- CuSiAsSe (R3m): SevenNet-0 (machine-learned potential) bulk elastic modulus 64 GPa
- monoclinic Cu3GaF8 (No. 4): r2SCAN+U atomic volume 12 Å³/atom
- tetragonal ZrTi2CuN (No. 123): HSE06 atomic volume 15 Å³/atom
- hexagonal BaTiAs2 (No. 194), (0001) in-plane biaxial strain of +1.2%: HSE06 (remark: without LO-TO splitting) highest-frequency Γ mode without LO–TO splitting 264 1/cm
- MgHgS2 (P3m1): r2SCAN orientationally averaged static dielectric constant ε(0) 11.4, mean polar phonon frequency 30 meV, mean phonon frequency 24 meV
- orthorhombic Na5MnO4 (No. 31): r2SCAN+U Na RMS displacement per axis at 0 K 0.065 Å, Mn RMS displacement per axis at 0 K 0.042 Å, O RMS displacement per axis at 0 K 0.062 Å
- monoclinic FeCo5Ir6 (No. 10): r2SCAN density of states at the Fermi energy 0.78 per eV per atom
- HfMnAu4 (C2/m): r2SCAN minimum optical phonon frequency ω_min at the Γ point (imaginary modes negative) 65.48 1/cm
- monoclinic K3Ho(PO4)2 (No. 11), 300 K: r2SCAN phonon thermal conductivity (κph) 1.4 W m⁻¹ K⁻¹, isotopically pure lattice thermal conductivity 1.4 W m⁻¹ K⁻¹, lattice contribution to the thermal conductivity with 100 nm grains 1.2 W m⁻¹ K⁻¹, lattice thermal diffusivity (D_lat) 0.64 mm²/s, constant-volume volumetric heat capacity ρc_v 2.18 MJ/(m³ K)
- monoclinic TlPu2Cl6 (No. 12): r2SCAN+U electric field gradient (EFG) Vzz at thallium nuclei 1.03 ×10²¹ V/m², quadrupole asymmetry parameter for thallium 0.49
- (0001)-oriented rhombohedral Sr2GaSbO6 surface (No. 148): r2SCAN surface energy per unit area 1.5 J/m2
- trigonal LaNiIO6 (No. 149): r2SCAN Ni-site μ_spin magnitude (incl. SOC) 1.65 μ_B
- tetragonal ordered Mg0.8Cd0.2Te (No. 119): r2SCAN elastic stiffness c13 32.80 GPa, elastic stiffness c33 48.64 GPa, elastic stiffness c44 19.43 GPa, Poisson's ratio νH in the Hill approximation 0.339, longitudinal sound speed in the polycrystalline material 3.708 km/s, polycrystalline transverse sound velocity 1.830 km/s
- triclinic VFeRu3 (No. 2): r2SCAN V 3d orbital occupancy per atom 3.8, occupied V 3d band center relative to the Fermi level -2.03 eV, Fe 3d orbital occupancy per atom 6.6, occupied Fe 3d band center relative to the Fermi level -2.90 eV, Ru 4d orbital occupancy per atom 7.3, occupied Ru 4d band center relative to the Fermi level -3.02 eV
- Ba2Sb2S5 (Ima2): r2SCAN+rVV10 electric field gradient (EFG) Vzz at barium nuclei -8.03 ×10²¹ V/m², quadrupole asymmetry parameter for barium 0.55, magnitude of CQ(Ba) 45.8 MHz, highest nuclear quadrupole resonance frequency of barium 24.0 MHz
- (110)-oriented orthorhombic AgCu2AsS4 surface (No. 31): r2SCAN surface energy per unit area 0.2 J/m2